| crystal | system | theory | remark | electron barrier [eV] | hole barrier [eV] |
|---|---|---|---|---|---|
| Te in place of Ge or Si at the interface of NiSi0.5Ge0.5(010) on Si0.5Ge0.5(001) | 1.62×10¹⁴ per cm² | HSE | a nearly equal site gives another shift; a lone dopant may differ; an idealized interface; the same calculation in r2SCAN failed its lab check | 0.35 | 0.57 |